| crystal | symmetry | case | functional | remark | result |
|---|---|---|---|---|---|
| K2Zr(BO3)2 | R-3m | interstitial O, in the growth that favours it most | r2SCAN with HSE06 band edges | - | defect formation energy of the +1 charge state for EF at the valence band edge 2.67 eV; defect formation energy of the 0 charge state for EF at the valence band edge 2.88 eV; defect formation energy of the -1 charge state for EF at the valence band edge 5.40 eV; defect formation energy of the -2 charge state for EF at the valence band edge 7.55 eV |
| Ga2SiSe | I-42d, tetragonal | Sn on the Ga site, in the growth that favours it most | r2SCAN with HSE06 band edges | - | defect formation energy of the +1 charge state for EF at the valence band edge 0.12 eV; defect formation energy of the 0 charge state for EF at the valence band edge 1.52 eV; defect formation energy of the -1 charge state for EF at the valence band edge 3.02 eV |
| ordered AgAlTe1.5S0.5 | C2, monoclinic | S-site vacancy, in the growth that favours it most | r2SCAN+rVV10 with HSE06 band edges | - | defect formation energy of the +2 charge state for EF at the valence band edge 1.15 eV; defect formation energy of the 0 charge state for EF at the valence band edge 1.51 eV; defect formation energy of the -1 charge state for EF at the valence band edge 3.13 eV; defect formation energy of the -2 charge state for EF at the valence band edge 5.17 eV |
| 2-MnP4 | - | O on the P site, site 2i at 0.3 0.65 0.42, in the growth that favours it most | r2SCAN with HSE06 band edges | further charges may be stable | defect formation energy of the 0 charge state for EF at the valence band edge 2.77 eV; defect formation energy of the -1 charge state for EF at the valence band edge 3.86 eV; defect formation energy of the -2 charge state for EF at the valence band edge 5.31 eV; defect formation energy of the -3 charge state for EF at the valence band edge 6.37 eV |